First-principles data

| crystal | symmetry | case | method | substitution energy [eV] |
|---|---|---|---|---|
| LaPt2PdSi2 | C2/m | Al substituting for Pt, 1 in 8 | PBEsol | 1.41 |